Simulation summary

Lu(HSeO3)(SeO3)·2H2O [P212121]; r2SCAN+rVV10; 4p orbital population per Se atom (occupied states) 2.1; normalized first moment of the occupied Se 4p projected density of states about the VBM -4.56 eV; 2p orbital population per O atom (occupied states) 4.9; normalized first moment of the occupied O 2p projected density of states about the VBM -2.69 eV